DFT results

Crystal & Space group & Method & Mean Bader charge (Tb) [e] & Mean Bader charge (Al) [e] \\
\hline
TbAl$_3$ & R$\bar{3}$m & r²SCAN & 1.11 & -0.37 \\